r2SCAN+rVV10 gives RaO (space group F-43m) a volume of the conventional unit cell (Z = 4) of 224.3 Å³ and a volume per atom of 28.04 Å³.
r2SCAN+rVV10 predicts that Zr3InS (space group Cmcm, orthorhombic) has a volume of the conventional unit cell (20 atoms) of 418.8 Å³ and a volume per atom of 20.94 Å³.
SevenNet-l3i5 (machine-learned potential) gives Ge a volume of the conventional unit cell of 190.1 Å³ and a number of atoms in the cell of 8.
DFT (PBEsol) gives HfNb2WSi2 (space group Fmm2, orthorhombic) a volume of the conventional unit cell (24 atoms) of 384.0 Å³.
DFT (r2SCAN) gives SrAl (space group R-3m, rhombohedral) a volume of the conventional unit cell (hexagonal axes, 12 atoms) of 446.2 Å³.
r2SCAN+rVV10 predicts that Si3C3H (space group R-3m, rhombohedral) has a volume of the conventional unit cell (hexagonal axes) of 430.5 Å³ and a number of formula units Z of 6.
DFT (r2SCAN) gives Hg3BiI3 (space group Pm, monoclinic) a volume of the conventional unit cell (Z = 1) of 286.2 Å³.
r2SCAN+rVV10 predicts that ScPtZn (space group Cmcm, orthorhombic) has a volume of the conventional unit cell of 202.9 Å³, a number of formula units Z of 4 and a volume per atom of 16.91 Å³.
vdW-DF3-opt1 predicts that CdMoN2 (space group P63mc, hexagonal) has a volume of the conventional unit cell (Z = 2) of 95.33 Å³.
PET-OMat-S (machine-learned potential) gives CeLaFe2Si2 (space group P4mm, tetragonal) a volume of the conventional unit cell (Z = 1) of 115.4 Å³.
DFT (r2SCAN) predicts that Na2CeO3 (space group C2/m, monoclinic) has a volume of the conventional unit cell (24 atoms) of 341.5 Å³.
hybrid DFT (HSE06) gives Y4SeTe2 (space group R-3m) a volume of the conventional unit cell (hexagonal axes) of 605.3 Å³ and a number of atoms in the cell of 21.
r2SCAN+SOC predicts that SrPd2Sn2 (space group I4/mmm) has a volume of the conventional unit cell of 238.9 Å³, a number of atoms in the cell of 10 and a volume per atom of 23.89 Å³.
PET-OMat-S (machine-learned potential) predicts that HfAlC2 (space group P4/mmm, tetragonal) has a volume of the conventional unit cell (Z = 1) of 45.83 Å³.
MACE-MPA-0 (machine-learned potential) gives In2AlSb3 (space group Pm, monoclinic) a volume of the conventional unit cell of 406.4 Å³ and a number of formula units Z of 2.
DFT (r2SCAN) predicts that CrRhSb (space group Pnma) has a volume of the conventional unit cell (Z = 4) of 212.5 Å³ and a volume per atom of 17.71 Å³.
PET-OMat-S (machine-learned potential) gives ScCuS2 (space group R-3m, rhombohedral) a volume of the conventional unit cell (hexagonal axes, Z = 3) of 264.4 Å³.
DFT (r2SCAN) predicts that LaNiPdSb2 (space group P4/nmm, tetragonal) has a volume of the conventional unit cell of 217.6 Å³ and a number of atoms in the cell of 10.
DFT (r2SCAN) predicts that Sr3ThFe4Sn12 (space group Pm-3n, cubic) has a volume of the conventional unit cell of 956.4 Å³, a number of atoms in the cell of 40 and a volume per atom of 23.91 Å³.
DFT (r2SCAN) gives HfNi2Ru4Zn (space group Amm2, orthorhombic) a volume of the conventional unit cell of 218.5 Å³ and a number of atoms in the cell of 16.
DFT (PBEsol) predicts that Hg4SSeTe2 (space group I-42m) has a volume of the conventional unit cell of 490.4 Å³ and a number of formula units Z of 2.
DFT (r2SCAN) predicts that TaAs (space group Fm-3m, cubic) has a volume of the conventional unit cell of 144.3 Å³, a number of atoms in the cell of 8 and a volume per atom of 18.04 Å³.
DFT (r2SCAN) gives KLiSe (space group P4/nmm, tetragonal) a volume of the conventional unit cell of 146.2 Å³ and a number of formula units Z of 2.
DFT (PBEsol) predicts that Ag4CaBi2 (space group C2/m, monoclinic) has a volume of the conventional unit cell (14 atoms) of 312.3 Å³.
MACE-MPA-0+D3(BJ) (machine-learned potential) gives TiRhCl6 (space group C2, monoclinic) a volume of the conventional unit cell (16 atoms) of 367.2 Å³.
DFT (r2SCAN) gives Pb3HfMn2O9 (space group P-3m1, trigonal) a volume of the conventional unit cell (Z = 1) of 181.5 Å³.
DFT (r2SCAN) gives Cs2NaTaS4 (space group P21/m, monoclinic) a volume of the conventional unit cell of 529.9 Å³, a number of formula units Z of 2 and a volume per atom of 33.12 Å³.
SevenNet-0 (machine-learned potential) gives SmPd2Ga2 (space group I4/mmm, tetragonal) a volume of the conventional unit cell (10 atoms) of 192.4 Å³.
r2SCAN+U gives Li7UO6 (space group R3, rhombohedral) a volume of the conventional unit cell (hexagonal axes) of 426.7 Å³ and a number of formula units Z of 3.
B3LYP gives AlB2-type MgB2 (space group P6/mmm, hexagonal) a volume of the conventional unit cell of 28.83 Å³ and a number of atoms in the cell of 3.
r2SCAN+rVV10 gives stannite Cu2MgSnS4 a volume of the conventional unit cell (16 atoms) of 325.3 Å³ and a volume per atom of 20.33 Å³.
hybrid DFT (HSE06) gives Mg2Zn3CdS2Se4 (space group P1) a volume of the conventional unit cell (12 atoms) of 287.4 Å³.